{"compound": "Lu3CdO", "space_group": "Pm-3m", "method": "r²SCAN", "unit cell volume [Å³]": 99.35, "number of atoms in the cell": 5}
{"compound": "orthorhombic BiHf₂LuPt₃Sn₂", "space_group": "Cmc2₁, orthorhombic", "method": "r²SCAN", "unit-cell volume [Å³]": 768.6, "number of atoms in the cell": 36, "volume per atom [Å³]": 21.35}
{"compound": "orthorhombic Cd₂SSe₃Zn₂", "space_group": "Fmm2, orthorhombic", "method": "PET-OMat-S+D3(BJ) (machine-learned potential)", "unit cell volume [Å³]": 788.9, "number of formula units Z": 4}
{"compound": "tetragonal BFe₂Ir", "space_group": "I4̄, tetragonal", "method": "r²SCAN", "conventional cell volume [Å³]": 354.9, "number of formula units Z": 8}